Task: estimate the r2SCAN result for V3SiC2 (P63/mmc).
Answer: shortest V–C bond length 2.01 Å and shortest V–Si bond length 2.56 Å